{"compound": "CsMgCrF6", "space_group": "P312", "method": "r²SCAN+U shifted to the HSE06 gap", "photon energy at which the direct absorption coefficient reaches 1 μm⁻¹ [eV]": 5.97, "calculated absorption edge offset above Eg [eV]": 0.05, "photon energy at which the direct absorption coefficient reaches 10 μm⁻¹ [eV]": 8.42, "direct absorption coefficient at 589 nm [per μm]": 0.00, "photovoltaic efficiency limit of a 0.5 μm film from direct optical transitions [%]": 0.0}